{"compound": "monoclinic MnNi5", "space_group": "C2/m", "method": "r2SCAN", "net magnetic moment [μB/formula unit]": 7.05}
{"compound": "tetragonal Ni4Cu4GaAl7", "space_group": "P4/mmm", "method": "r2SCAN", "total spin moment [μB per formula unit]": 0.00}
{"compound": "SrCa2In2N4", "space_group": "P21/m", "method": "HSE06", "net magnetic moment [μB per formula unit]": 0.00}
{"compound": "Sr2IrCo", "space_group": "R3m", "method": "PBEsol", "remark": "other calculations of this phase find no net moment", "magnetic moment [μB/formula unit]": 1.50}